First-principles data

Sm3SbO7 (#63)
functional: r²SCAN
mass density: 7.36 g cm⁻³